First-principles data

At the DFT-r2SCAN level, CrCo6Be5 (Cmmm) shows a total spin moment of 0.00 μB per formula unit.

According to r2SCAN+U, Cd2CoTeO6 (P2_1/c) has a total magnetic moment of 0.00 μB per formula unit.

According to DFT-r2SCAN, Cs2TaNbN4 (I-4) has a net moment per formula unit of 0.00 μB.

According to r2SCAN+rVV10, the magnesium mercury tin arsenide MgHgSn2As4 (I-4) has a magnetic moment per formula unit of 0.00 μB.

At the DFT-r2SCAN level, the cobalt aluminum oxide Co3AlO6 (I4_1/amd) shows a net moment per formula unit of 0.00 μB.

According to DFT-r2SCAN, the Ti-Ni-Ir-Ga compound TiNiIrGa (F-43m) has a magnetic moment of 0.00 μB/formula unit.

At the DFT-HSE06 level, Cd5TeS4 (Cm) shows a total spin moment of 0.00 μB per formula unit.

According to DFT-r2SCAN, the scandium molybdenum germanide ScMoGe (P-62m) (remark: the magnetic order is undecided) has a total magnetic moment per formula unit of 0.79 μB.